{"compound": "MgC4N2H4Cl2", "space_group": "Cmmm", "method": "HSE06", "computed band gap [eV]": 3.9}
{"compound": "Ta5Cu4Ge4", "space_group": "I4/m", "method": "HSE12s", "computed band gap [eV]": 0.0}
{"compound": "K1 Li1 O2", "space_group": "No. 194", "method": "DD-r2SCANH", "computed band gap [eV]": 5.8}
{"compound": "Pt5 S1 Se4 Te5", "space_group": "No. 156", "method": "HSE06+D3(BJ)", "computed band gap [eV]": 0.0}
{"compound": "La1 Mg4 Zn1", "space_group": "No. 51", "method": "HSE12s", "computed band gap [eV]": 0.0}
{"compound": "Ag6 Sn1 Te4", "space_group": "No. 42", "method": "r2SCAN+rVV10", "computed band gap [eV]": 0.0}
{"compound": "CaIr2Ge2", "space_group": "I4/mmm", "method": "PBEsol", "computed band gap [eV]": 0.0}
{"compound": "rocksaline MgMoN2", "method": "AM05", "computed band gap [eV]": 0.7}
{"compound": "Cl1 F4 Pu2", "space_group": "No. 166", "method": "HSE06", "computed band gap [eV]": 0.1}
{"compound": "Mg3 S5 Se1 Zn3", "space_group": "No. 1", "method": "HSE06", "computed band gap [eV]": 3.8}
{"compound": "Bi1 Ga1 In1 N1", "space_group": "No. 31", "system": "same cell size and shape as InGaNSb", "method": "HISS", "computed band gap [eV]": 0.0}
{"compound": "Ca1 Pd7", "space_group": "No. 194", "method": "r2SCAN", "computed band gap [eV]": 0.0}
{"compound": "Cu12 O16 Si5", "space_group": "No. 197", "method": "HSE06", "computed band gap [eV]": 3.1}
{"compound": "Ba2La2NiAs4", "space_group": "P63/mmc", "method": "r2SCAN", "computed band gap [eV]": 0.0}
{"compound": "LaVF5", "space_group": "C2/c", "method": "HSE06", "computed band gap [eV]": 3.4}
{"compound": "Hg1 Mg1 Te2", "space_group": "No. 160", "method": "DD-r2SCANH with spin-orbit coupling", "computed band gap [eV]": 0.9}